First-principles data

formula	space group	theory	result
CdTcO4Cl	C2/m	r2SCAN	energy above the convex hull 10 meV per atom; E_coh 4.31 eV atom⁻¹; crystal density 3.63 g/cm3
PuFeAl2	Cmcm	r2SCAN	ΔE_f -0.3 eV atom⁻¹
CuMg2Se3	P63/mcm	r2SCAN	ρλ product along the least favorable axis 388 ×10⁻¹⁶ Ω m²
Na3BaSr2BiSb2	Amm2	r2SCAN+rVV10	density-of-states mass of conduction electrons 0.51 m0; CB effective density of states at 300 K 9.1e+18 cm⁻³; gap to the next-higher conduction band 0.06 eV; valence-band hole effective mass 0.54 m0; hole DOS effective mass 0.75 m0; N_v at 300 K 1.6e+19 cm⁻³
AgInTeSe	Cc	r2SCAN+rVV10	net magnetization 0.0 μB per atom
Eu3Ga8	Immm	r2SCAN	colour parameter L* 78; CIELAB red-green coordinate a* 1; yellowness (b*) 1; chroma (C*_ab) 2
SrAgRhH6	F-43m	sX-LDA	theoretical bandgap 3.5 eV
antifluorite potassium chloroplatinate	-	r2SCAN+rVV10	bulk modulus 22 GPa